Calculations on hexagonal YAuSn (space group P63mc, no. 186) with HSE06 + SOC yield a σ/τ at zero doping and T = 300 K of 48 ×10¹⁸ per Ω m s, a σ/τ at zero doping and T = 600 K of 50 ×10¹⁸ per Ω m s and a σ/τ at zero doping and T = 900 K of 53 ×10¹⁸ per Ω m s.
Calculations on tetragonal AgGaGeSe4 (space group I-4, no. 82) with r2SCAN + SOC yield an undoped electrical conductivity over relaxation time along the a axis at 900 K of 0.00048 ×10¹⁸ per Ω m s and an undoped electrical conductivity over relaxation time along the c axis at 900 K of 0.00033 ×10¹⁸ per Ω m s.